crystal; space group; theory; remark; result
TiO2; P6222; PBEsol; -; cell volume V (Z = 3) 177.4 Å³
Mg2HfGeO6; No. 146; SevenNet-0 (machine-learned potential); -; "cell volume V (hexagonal axes) 327.3 Å³; number of formula units Z 3"
S (sulfur); No. 152; PBE; doubtful; cell volume V (3 atoms) 97.00 Å³
Ca2Y2HfSi3O13; No. 2; r2SCAN+rVV10; -; "cell volume V (42 atoms) 508.6 Å³; volume per atom 12.11 Å³"
PtIn; No. 166; PET-OMAD-S (machine-learned potential); -; cell volume V (hexagonal axes, 6 atoms) 104.6 Å³
LiSb3O8; No. 14; PBEsol; -; cell volume V (Z = 4) 538.4 Å³
HoCoSn; Pnma; r2SCAN; -; cell volume V (Z = 4) 247.4 Å³
ZrOsSe; F-43m; r2SCAN+rVV10; -; "cell volume V 229.1 Å³; number of formula units Z 4"
BaCu3GaS4; No. 154; r2SCAN; -; "cell volume V 536.8 Å³; number of formula units Z 3"
Nb4Rh4Ga2BiSb; No. 82; HSE06; -; "cell volume V 446.2 Å³; number of atoms in the cell 24"
TeO2; I41/a; r2SCAN+rVV10; -; cell volume V (Z = 16) 788.6 Å³
In3AlBi4; No. 111; r2SCAN+rVV10; -; "cell volume V 241.2 Å³; number of formula units Z 1"
RbAlSbH; P3m1; GAM; -; "cell volume V 113.9 Å³; number of formula units Z 1"
WMoSe2S2; No. 156; GFN1-xTB (tight binding); -; "cell volume V 108.7 Å³; number of formula units Z 1"
TaNi3; No. 59; SevenNet-0 (machine-learned potential); -; cell volume V (Z = 2) 98.70 Å³
ZnCd2Se3; No. 156; PBEsol; -; cell volume V (12 atoms) 313.6 Å³